Simulation summary

CdHg3ZnS5 (R3m) by DFT-r2SCAN -> conventional cell volume (hexagonal axes) 736.6 Å³, number of formula units Z 3, volume per atom 24.55 Å³
Nb2TaC3 (#71) by PET-OMat-S (machine-learned potential) -> conventional cell volume 136.4 Å³, number of formula units Z 2, volume per atom 11.37 Å³
Cu4RuTi (#216) by r2SCAN+rVV10 -> conventional cell volume (Z = 4) 297.6 Å³
Cu2LuMg (#38) by DFT-PBEsol -> conventional cell volume 143.3 Å³, number of atoms in the cell 8, volume per atom 17.91 Å³
Nb2SnBaO6 (#123) by vdW-DF-C09 -> conventional cell volume (10 atoms) 134.1 Å³
PbS (Cmcm) by r2SCAN+rVV10 -> conventional cell volume (8 atoms) 206.4 Å³
AcTiAsO2 (Cmcm) by DFT-r2SCAN -> conventional cell volume 339.0 Å³, number of formula units Z 4
NbLuO2 (#166) by MACE-MPA-0 (machine-learned potential) -> conventional cell volume (hexagonal axes) 147.1 Å³, number of atoms in the cell 12, volume per atom 12.26 Å³
AlZn2Pt3 (#65) by PET-OMat-S (machine-learned potential) -> conventional cell volume (12 atoms) 176.6 Å³
ZnSe (#87) by DFT-r2SCAN -> conventional cell volume (16 atoms) 432.1 Å³
Al5TaTi2 (#139) by EAM (force field) -> conventional cell volume (16 atoms) 272.4 Å³
MnYSi (#129) by DFT-r2SCAN -> conventional cell volume 116.0 Å³, number of formula units Z 2